DFT results

| formula | symmetry | system | theory | remark | result |
|---|---|---|---|---|---|
| Al₃Cu₃Ir | R3m, #160 | - | SevenNet-l3i5 (machine-learned potential) | without LO-TO splitting | top optical phonon 402 cm-1 |
| film of fluorite-type NiSi₂(111) on tetragonal AgAuF₄(112) | - | - | r2SCAN+rVV10 | - | shortest distance across 1.61 Å; interface dipole -2.23 eV |
| Sn₂Hg₂Sr | C2/m, #12 | - | r2SCAN with spin–orbit coupling | The undoped crystal's own electrons and holes change the coefficient by 10 μV/K or more up to 10²¹ per cm³ at 300 K, up to 10²¹ at 600 K and up to 10²¹ at 900 K, and the second set's often at heavier doping and lower temperature too. Those values, of which some even have their sign reversed, hang on the overlap, and on giving electrons and holes the same relaxation time. r2SCAN can close a real gap | undoped Seebeck coefficient (third, 300 K) -1 μV/K; undoped Seebeck coefficient (third, 600 K) -4 μV/K; undoped Seebeck coefficient (third, 900 K) -4 μV/K |
| NpNaF₆ | Fm-3m, #225 | - | r2SCAN+U | - | net moment 0.2 μB/atom |
| RuCr₂Nb₃ | P4/mmm, #123 | - | r2SCAN | - | reflectance (450 nm) 59 %; reflectance (550 nm) 61 %; reflectance (633 nm) 60 %; reflectance (650 nm) 59 % |
| Al₂Ga₂La | I4/mmm, #139 | (001) slab, half a plane of La termination above Ga | r2SCAN | - | surface energy 1.0 J/m2 |
| AuAgLi₂ | Fm-3m, #225 | (331) slab | PBEsol | - | surface energy 0.9 J/m2 |
| AlSr₄Ba₂SiO₉F | I-4, #82 | - | an estimate of Ce³⁺'s light (r2SCAN+U ΔSCF and a learned potential's force constants) | - | estimated Stokes shift of Ce³⁺ 0.32 eV; estimated width of each of Ce³⁺'s two emission bands at 300 K 229 meV |